Calculated properties

Cu₃VTe₂S₂ [No. 35] | r²SCAN with spin–orbit coupling (remark: The undoped crystal's own electrons and holes change the coefficient by 10 μV/K or more up to 10¹⁸ per cm³ at 600 K and up to 10¹⁹ at 900 K, and the second set's often at heavier doping and lower temperature too. Those values hang on the gap, and on giving electrons and holes the same relaxation time. r2SCAN usually makes a gap too narrow) | S_a (undoped, 600 K) 383 μV/K | S_a (undoped, 900 K) 288 μV/K | intrinsic S_bb(600 K) 397 μV/K | intrinsic S_bb(900 K) 337 μV/K | intrinsic Seebeck coefficient along the c axis at 600 K 361 μV/K | intrinsic Seebeck coefficient along the c axis at 900 K 267 μV/K
MgHgSn2As4 [I-4] | HSE06 with spin–orbit coupling | S_a (undoped, 300 K) -565 μV/K | S_a (undoped, 600 K) -274 μV/K | S_a (undoped, 900 K) -178 μV/K | intrinsic Seebeck coefficient along the c axis at 300 K -548 μV/K | intrinsic Seebeck coefficient along the c axis at 600 K -264 μV/K | intrinsic Seebeck coefficient along the c axis at 900 K -167 μV/K
Ba₂Mg₂P₃ [No. 12] | HSE06 with spin–orbit coupling | 600 K thermoelectric power (TEP) without doping -190 μV/K | 900 K thermoelectric power (TEP) without doping -167 μV/K
Ba3Si4 [P42/mnm] | HSE06 with spin–orbit coupling | S_a (undoped, 300 K) -148 μV/K | S_a (undoped, 600 K) -163 μV/K | S_a (undoped, 900 K) -189 μV/K | intrinsic Seebeck coefficient along the c axis at 600 K -207 μV/K | intrinsic Seebeck coefficient along the c axis at 900 K -150 μV/K
Sr₄ZrN₄ [No. 2] | HSE06 with spin–orbit coupling | undoped Seebeck coefficient along the best-conducting direction at 900 K -825 μV/K | Seebeck coefficient α without doping (second most conductive axis, T = 900 K) -849 μV/K | 900 K undoped thermopower along the axis of third-highest σ -828 μV/K
Mg2PdO4 [Imma] | r²SCAN with spin–orbit coupling (remark: The undoped crystal's own electrons and holes change the coefficient by 10 μV/K or more up to 10¹⁹ per cm³ at 900 K, and the second set's often at heavier doping and lower temperature too. Those values hang on the gap, and on giving electrons and holes the same relaxation time. r2SCAN usually makes a gap too narrow. HSE06 gives these bands a gap of 2.47 eV) | S_a (undoped, 600 K) -115 μV/K | S_a (undoped, 900 K) -75 μV/K | intrinsic S_bb(600 K) -974 μV/K | intrinsic S_bb(900 K) -723 μV/K | intrinsic Seebeck coefficient along the c axis at 600 K -101 μV/K | intrinsic Seebeck coefficient along the c axis at 900 K 7 μV/K
Ag₂CuAsS₄ [No. 82] | HSE06 with spin–orbit coupling | 900 K thermoelectric power (TEP) without doping -373 μV/K
Rb₅InPb₈ [No. 166] | r²SCAN with spin–orbit coupling (remark: The undoped crystal's own electrons and holes change the coefficient by 10 μV/K or more up to 10¹⁹ per cm³ at 600 K and up to 10²⁰ at 900 K, and the second set's often at heavier doping and lower temperature too. Those values hang on the gap, and on giving electrons and holes the same relaxation time. r2SCAN usually makes a gap too narrow. HSE06 gives these bands a gap of 0.50 eV) | S_a (undoped, 300 K) -130 μV/K | intrinsic Seebeck coefficient along the c axis at 300 K -437 μV/K | intrinsic Seebeck coefficient along the c axis at 600 K -126 μV/K
Pb₂Se₅ [No. 1] | r²SCAN with spin–orbit coupling (remark: The undoped crystal's own electrons and holes change the coefficient by 10 μV/K or more up to 10¹⁸ per cm³ at 300 K, up to 10¹⁹ at 600 K and up to 10²⁰ at 900 K, and the second set's often at heavier doping and lower temperature too. Those values, of which some even have their sign reversed, hang on the gap, and on giving electrons and holes the same relaxation time. r2SCAN usually makes a gap too narrow. HSE06 gives these bands a gap of 0.59 eV) | 300 K undoped thermopower along the axis of third-highest σ -9 μV/K | 600 K undoped thermopower along the axis of third-highest σ 188 μV/K | 900 K undoped thermopower along the axis of third-highest σ 135 μV/K
Sr2Mg2P3 [C2/m] | HSE06 with spin–orbit coupling | 600 K thermoelectric power (TEP) without doping -46 μV/K | 900 K thermoelectric power (TEP) without doping -42 μV/K
TeSe₃O [No. 1] | r²SCAN with spin–orbit coupling (remark: The undoped crystal's own electrons and holes change the coefficient by 10 μV/K or more up to 10¹⁸ per cm³ at 900 K, and the second set's often at heavier doping and lower temperature too. Those values hang on the gap, and on giving electrons and holes the same relaxation time. r2SCAN usually makes a gap too narrow. HSE06 gives these bands a gap of 1.70 eV) | undoped Seebeck coefficient along the best-conducting direction at 600 K 731 μV/K | undoped Seebeck coefficient along the best-conducting direction at 900 K 508 μV/K | Seebeck coefficient α without doping (second most conductive axis, T = 600 K) -105 μV/K | Seebeck coefficient α without doping (second most conductive axis, T = 900 K) -68 μV/K
K₂Ni₃S₄ [No. 70] | r²SCAN with spin–orbit coupling (remark: The undoped crystal's own electrons and holes change the coefficient by 10 μV/K or more up to 10¹⁸ per cm³ at 600 K and up to 10¹⁹ at 900 K, and the second set's often at heavier doping and lower temperature too. Those values, of which some even have their sign reversed, hang on the gap, and on giving electrons and holes the same relaxation time. r2SCAN usually makes a gap too narrow. HSE06 gives these bands a gap of 2.20 eV) | 600 K thermoelectric power (TEP) without doping -405 μV/K | 900 K thermoelectric power (TEP) without doping -345 μV/K